{"formula": "Li2MgTiO4", "sg": "P4122", "xc": "r²SCAN", "unit cell volume [Å³]": 284.2, "number of formula units Z": 4, "volume per atom [Å³]": 8.880}
{"formula": "LiEuAs", "sg": "P6_3/mmc", "xc": "r²SCAN", "unit cell volume [Å³]": 133.3, "number of formula units Z": 2}
{"formula": "Zr2B", "sg": "R-3m", "xc": "PBEsol", "unit cell volume (hexagonal axes) [Å³]": 296.9, "number of formula units Z": 6}
{"formula": "NbCo2Pt", "sg": "P4/mmm", "xc": "PBEsol", "unit cell volume [Å³]": 51.41, "number of atoms in the cell": 4, "volume per atom [Å³]": 12.85}